First-principles data

| Formula | Symmetry | Functional | Total spin moment [μB per formula unit] |
|---|---|---|---|
| NaBP2O7 | Aem2, #39 | r2SCAN+rVV10 | 0.00 |
| zirconium iron hydride Zr5Fe2H12 | Cmmm, #65 | r²SCAN | 0.00 |